[DFT-PBEsol] β-tin silicon (space group I4_1/amd) (remark: doubtful): in-plane (⊥ c) coefficient of linear thermal expansion at room temperature = 4.806 ppm/K [experimental value: Si (phase not stated): linear thermal expansion coefficient = 2.6 10⁻⁶/K (thermally oxidized Si substrate)]